Y2SnS4 in C2/m
functional: r²SCAN+rVV10
number of electrons in occupied 4d states per Y atom: 1.7
number of electrons in occupied 5s states per Sn atom: 1.9
centre of gravity of the occupied Sn 5s states with respect to the top of the valence band: -5.42 eV
number of electrons in occupied 5p states per Sn atom: 1.5
number of electrons in occupied 3p states per S atom: 4.7
centre of gravity of the occupied S 3p states with respect to the top of the valence band: -2.84 eV

Ag2GaTeSe4 in P1
functional: r²SCAN+rVV10
number of electrons in occupied 4d states per Ag atom: 9.8
occupied Ag 4d band center relative to the Fermi level: -3.87 eV
number of electrons in occupied 4s states per Ga atom: 1.1
occupied Ga 4s band center relative to the Fermi level: -7.59 eV
number of electrons in occupied 4p states per Ga atom: 1.8
number of electrons in occupied 5s states per Te atom: 1.9

Zr2TiO6 in P42/mnm
functional: DFT (r2SCAN)
number of electrons in occupied 4d states per Zr atom: 1.7
centre of gravity of the occupied Zr 4d states with respect to the top of the valence band: -3.45 eV
number of electrons in occupied 3d states per Ti atom: 1.9
centre of gravity of the occupied Ti 3d states with respect to the top of the valence band: -3.45 eV
number of electrons in occupied 2p states per O atom: 4.9
centre of gravity of the occupied O 2p states with respect to the top of the valence band: -2.46 eV

TiMo2Cr in F-43m
functional: DFT (r2SCAN)
number of electrons in occupied 3d states per Ti atom: 2.8
occupied Ti 3d band center relative to the Fermi level: -1.69 eV
number of electrons in occupied 4d states per Mo atom: 5.3
occupied Mo 4d band center relative to the Fermi level: -2.30 eV
number of electrons in occupied 3d states per Cr atom: 5.1
occupied Cr 3d band center relative to the Fermi level: -1.74 eV

Cs2TlSbBr6 in P21/c
functional: r²SCAN+rVV10
number of electrons in occupied 5p states per Cs atom: 6.0
centre of gravity of the occupied Cs 5p states with respect to the top of the valence band: -8.21 eV
number of electrons in occupied 6s states per Tl atom: 1.9
centre of gravity of the occupied Tl 6s states with respect to the top of the valence band: -4.56 eV
number of electrons in occupied 6p states per Tl atom: 0.9
number of electrons in occupied 5s states per Sb atom: 2.0

LaPtIn4 in Cmcm
functional: DFT (r2SCAN)
number of electrons in occupied 5s states per In atom: 1.1
occupied In 5s band center relative to the Fermi level: -5.73 eV
number of electrons in occupied 5p states per In atom: 2.0
occupied In 5p band center relative to the Fermi level: -3.23 eV

LaNiCN in P4/nmm
functional: DFT (r2SCAN)
number of electrons in occupied 5d states per La atom: 1.8
occupied La 5d band center relative to the Fermi level: -3.55 eV
number of electrons in occupied 4f states per La atom: 0.3
occupied La 4f band center relative to the Fermi level: -2.60 eV
number of electrons in occupied 3d states per Ni atom: 8.7
occupied Ni 3d band center relative to the Fermi level: -2.45 eV

Cs2Li2HfSe4 in C222
functional: r²SCAN+rVV10
number of electrons in occupied 5p states per Cs atom: 6.0
centre of gravity of the occupied Cs 5p states with respect to the top of the valence band: -8.01 eV
number of electrons in occupied 5d states per Hf atom: 2.9
number of electrons in occupied 4p states per Se atom: 4.9
centre of gravity of the occupied Se 4p states with respect to the top of the valence band: -1.46 eV

Ca2Ag in Pnma
functional: DFT (r2SCAN)
number of electrons in occupied 4d states per Ag atom: 9.9
occupied Ag 4d band center relative to the Fermi level: -5.22 eV

CaAg2Au4Ga in R-3m
functional: DFT (r2SCAN)
number of electrons in occupied 4d states per Ag atom: 9.9
occupied Ag 4d band center relative to the Fermi level: -4.73 eV
number of electrons in occupied 5d states per Au atom: 9.7
occupied Au 5d band center relative to the Fermi level: -4.61 eV
number of electrons in occupied 4s states per Ga atom: 1.4
occupied Ga 4s band center relative to the Fermi level: -6.64 eV

BaIn11Ga in C2/m
functional: DFT (r2SCAN)
number of electrons in occupied 5p states per Ba atom: 6.0
occupied Ba 5p band center relative to the Fermi level: -14.38 eV
number of electrons in occupied 5s states per In atom: 1.3
occupied In 5s band center relative to the Fermi level: -4.77 eV
number of electrons in occupied 5p states per In atom: 1.8
occupied In 5p band center relative to the Fermi level: -3.40 eV

Rb2AcBiSe4 in P2/m
functional: r²SCAN+rVV10
number of electrons in occupied 4p states per Rb atom: 6.0
centre of gravity of the occupied Rb 4p states with respect to the top of the valence band: -10.23 eV
number of electrons in occupied 6s states per Bi atom: 2.0
centre of gravity of the occupied Bi 6s states with respect to the top of the valence band: -9.60 eV
number of electrons in occupied 6p states per Bi atom: 2.2
number of electrons in occupied 6d states per Ac atom: 1.8

Mg4SnSb in P4/mmm
functional: DFT (r2SCAN)
number of electrons in occupied 5p states per Sb atom: 4.9
occupied Sb 5p band center relative to the Fermi level: -4.14 eV

NbMnB2 in Pnma
functional: DFT (r2SCAN)
number of electrons in occupied 4d states per Nb atom: 4.1
occupied Nb 4d band center relative to the Fermi level: -3.43 eV
number of electrons in occupied 3d states per Mn atom: 5.8
occupied Mn 3d band center relative to the Fermi level: -2.35 eV
number of electrons in occupied 2p states per B atom: 2.6
occupied B 2p band center relative to the Fermi level: -4.69 eV

Pd12AuSn3 in P4/mmm
functional: DFT (r2SCAN)
number of electrons in occupied 5p states per Sn atom: 2.4
occupied Sn 5p band center relative to the Fermi level: -4.24 eV

Mg5Ag4Au in P4/mmm
functional: DFT (r2SCAN)
number of electrons in occupied 4d states per Ag atom: 9.9
occupied Ag 4d band center relative to the Fermi level: -5.38 eV
number of electrons in occupied 5d states per Au atom: 9.8
occupied Au 5d band center relative to the Fermi level: -5.10 eV